{"compound": "Tl4PbO3", "space_group": "Cm", "method": "rev-vdW-DF2", "volume [Å³ per atom]": 22.3}
{"compound": "Tb2GeB2O8", "space_group": "Pbcn", "system": "T/K = 600", "method": "r2SCAN", "lattice thermal conductivity (a) [W/(m K)]": 3.7, "lattice thermal conductivity (b) [W/(m K)]": 3.8, "lattice thermal conductivity (c) [W/(m K)]": 2.4}
{"compound": "Sn3SeTe2", "space_group": "P-3m1", "system": "P-3m1 atomic arrangement with 33% mixed pairs", "method": "PET-OMat-S (machine-learned potential)", "volume [Å³ per atom]": 31.1}
{"compound": "Ti2MoGe2Si4", "system": "(001) thin film, thickness: approx. 13 Å, indexing: ordered cell, substitution: Sn for outermost Si", "method": "HSE06", "calculated band gap [eV]": 0.00}
{"compound": "TaVAl6", "space_group": "Cmmm", "system": "(010) plane strained biaxially by +2%", "method": "PBEsol", "density of states within about 0.4 eV of the Fermi level [states/eV per atom]": 0.271, "energy relative to the unstrained cell [meV/atom]": 12.03, "mean in-plane stress, positive in tension [GPa]": 6.156}
{"compound": "H-phase Ti2AlN(0001) grown on monoclinic ZnAs2(010)", "method": "r2SCAN+rVV10", "remark": "this method failed a lab check: work of separation", "work of separation [J/m²]": 3.47}
{"compound": "Egyptian blue (CaCuSi4O10)", "method": "r2SCAN+U", "mean Bader charge (Ca) [e]": 1.66, "mean Bader charge (Cu) [e]": 1.27, "mean Bader charge (Si) [e]": 3.35, "mean Bader charge (O) [e]": -1.63}
{"compound": "Hg2Zn2Se3Te", "space_group": "Pm", "method": "r2SCAN", "remark": "without LO-TO splitting", "top optical phonon [cm⁻¹]": 205}
{"compound": "CaCr2O6", "space_group": "C2/m", "method": "r2SCAN+U", "energy above hull [meV/atom]": 123, "density [g/cm³]": 3.13}
{"compound": "MgCrO4", "space_group": "Cmcm", "system": "point defect Fe_{Mg}", "method": "r2SCAN with HSE06 band edges", "remark": "further charges may be stable", "unpaired electrons (charge +2)": 4, "unpaired electrons (charge +1)": 5, "unpaired electrons (charge 0)": 4}
{"compound": "C6H6NBr", "space_group": "P21/m", "method": "r2SCAN+rVV10", "bulk over shear modulus": 2.18, "longitudinal sound speed [km/s]": 3.08, "transverse sound speed [km/s]": 1.64, "mean sound speed [km/s]": 1.83, "Debye temperature [K]": 247, "minimum lattice thermal conductivity [W/(m K)]": 0.72}
{"compound": "RbAu(SO4)2", "space_group": "P-1", "system": "T/K = 300", "method": "r2SCAN", "lattice thermal conductivity (b) [W/(m K)]": 0.68, "lattice thermal conductivity (c) [W/(m K)]": 0.86}
{"compound": "BaMgO2", "space_group": "P4/nmm", "system": "point defect La_{Ba}", "method": "r2SCAN with HSE06 band edges", "remark": "further charges may be stable", "transition level above valence band (+1/0) [eV]": 4.17, "transition level below conduction band (+1/0) [eV]": 0.02}
{"compound": "HgMnSSe", "space_group": "Cm", "system": "on the lattice of HgZnSSe", "method": "PBEsol", "net moment [μB per atom]": 1.24}
{"compound": "RuCoAl2", "space_group": "P4mm", "system": "point defect Au_{Co} (site 3 of 3), 1 out of 12", "method": "PBEsol", "density of states within about 0.4 eV of the Fermi level [states/eV per atom]": 0.579}
{"compound": "Sr3YIn4", "space_group": "P4/mmm", "method": "r2SCAN", "remark": "metallic, and in good metals electrons carry most of the heat", "bulk over shear modulus": 1.82, "longitudinal sound speed [km/s]": 3.43, "transverse sound speed [km/s]": 1.93, "mean sound speed [km/s]": 2.15, "Debye temperature [K]": 202, "minimum lattice thermal conductivity [W/(m K)]": 0.41}
{"compound": "C15 HfW2", "space_group": "Fd-3m", "method": "r2SCAN", "density [g/cm³]": 16.61, "mean distance to the nearest neighbour [Å]": 2.837, "lattice constant a [Å]": 7.587, "mean distance from the Hf site to its 16 nearest neighbours [Å]": 3.180, "expt.": "density = 16.8 g/cm³ (approximate), a = 7.556 Å (MgCu2 type)"}
{"compound": "Fm-3m BaSe(100) on Fm-3m ZrO2(110)", "method": "r2SCAN+rVV10 with HSE06 band edges", "valence offset (film less substrate) [eV]": 1.97, "conduction offset (film less substrate) [eV]": -0.362}
{"compound": "TaRu3P2", "space_group": "Pmc21", "method": "r2SCAN", "mean Bader charge (Ta) [e]": 1.52, "mean Bader charge (Ru) [e]": -0.16, "mean Bader charge (P) [e]": -0.52}
{"compound": "AlBAs2", "space_group": "R3m", "method": "HSE06", "calculated band gap [eV]": 1.32}
{"compound": "SrB2S4", "space_group": "Cc", "method": "r2SCAN", "energy above hull [meV/atom]": 9, "cohesive energy [eV/atom]": 4.81, "density [g/cm³]": 2.79}
{"compound": "Sc4AlGaN2", "space_group": "P-6m2", "method": "PET-OMat-S (machine-learned potential)", "lowest optical phonon at the zone centre (negative if imaginary) [cm⁻¹]": 77.30}
{"compound": "MgNiCo5O12", "space_group": "P1", "method": "r2SCAN+U+rVV10", "mean Bader charge (Mg) [e]": 1.77, "mean Bader charge (Ni) [e]": 1.53, "mean Bader charge (Co) [e]": 1.60, "mean Bader charge (O) [e]": -0.94}
{"compound": "CsF2", "space_group": "I4/mmm", "method": "r2SCAN shifted to the HSE06 gap", "onset of direct absorption at 10 per μm [eV]": 4.74, "direct absorption at 589 nm [per μm]": 0.00, "efficiency of an ideal solar cell 0.5 μm thick by direct absorption [%]": 0.0}